Crystal	Symmetry	Method	Electron effective mass [m_e]
monoclinic ordered Cs3AuBr0.5Cl1.5	C2/m, #12	r2SCAN+rVV10	0.74
orthorhombic KAuH2	Immm, #71	MS1	0.37